Computed values

Ba3Pb5O8 (space group I4mm) by SevenNet-l3i5 (machine-learned potential) → formation energy from the elements -1.58 eV per atom
GaSF (space group Pnnm) by r²SCAN+rVV10 → S quadrupolar coupling constant CQ (absolute value) 14.7 MHz, S NQR frequency ν_NQR (highest line) 7.40 MHz, EFG Vzz (F) 12.2 ×10²¹ V/m², electric field gradient asymmetry η at the fluorine nucleus 0.05
Cs2ZnPdF6 (space group Fm-3m) by r2SCAN → density of states effective mass for electrons 2.7 m0, effective density of states in the conduction band at 300 K 1.1e+20 cm^-3, ΔE to next CB (same spin) 0.23 eV, hole effective mass mp* 1.3 m0, m*_DOS,h 2.6 m0, NV (300 K) 1e+20 cm^-3
MgHgZn2Se4 (space group I-42m), Mn on Mg's site by r²SCAN+rVV10 with HSE06 band edges → zero-phonon line (ZPL) for electron capture at q = +1 1.76 eV, relaxation energy for electron capture in charge state +1 0.20 eV, mean phonon energy Eph for capture of an electron by the +1 charge state 21 meV, photoluminescence peak energy for radiative recombination of a conduction-band electron with the defect in charge state +1 1.56 eV
hexagonal NbSe2(0001) contact to orthorhombic AlGaN2(010) [wurtzite (10-10)] by r²SCAN+rVV10 with HSE06 band edges (remark: this method failed a lab check: a barrier's change between two metals on one substrate) → n-type Schottky barrier height 2.58 eV, p-type Schottky barrier height 1.81 eV
C15H13Cl3LuN3O (space group P-1) by r²SCAN+rVV10 → energy above the hull (EAH) 193 meV per atom, E_coh 5.16 eV per atom, ρ 2.24 g/cm³
Li2CoGeS4 (space group Pc) by optPBE-vdW → largest local spin magnetic moment μ_spin 2.271 Bohr magnetons
Zn2SiO4 (space group I-42m), (101) facet, terminated by O over Zn, from the bulk band edges by HSE06 → conduction band minimum below the vacuum level 3.72 eV
CaPdAgPb2 (space group I-4m2) by WC → formation energy from the elements -0.23 eV per atom
Ni3Cu3S8 (space group R-3m), Li substituting for Cu (6-fold site), 1 in 6 by rev-vdW-DF2 → mean density of states in a window of roughly ±0.4 eV centred on EF 0.642 states/eV per atom
C4H10N4O2 (space group C2/c) by HSE06 → computed electronic band gap 4.68 eV
Sn2GeSe3 (space group P3m1), -1.6% isotropic strain within the (11-20) plane by SOGGA11 (remark: doubtful: differences from other cells or methods may come from unequal k-meshes, smearings or other settings; without LO-TO splitting) → ω_max(Γ) 187 1/cm